compound	symmetry	functional	result
orthorhombic Ba₂ZnBi₂(011)/InSe(0001) (P6̄m2) interface	-	r2SCAN+rVV10 with HSE06 band edges	valence band offset (Ba₂ZnBi₂ relative to InSe) 1.69 eV; conduction band offset (Ba₂ZnBi₂ relative to InSe) 0.62 eV
SrY2O4	Cmcm	DFT-r2SCAN	pressure coefficient dω/dp of the highest optical phonon 6.2 cm-1/GPa; γi of the highest-frequency mode 1.32; γ_min for phonon modes with ω ≥ 50 cm-1 0.72; bulk modulus 128 GPa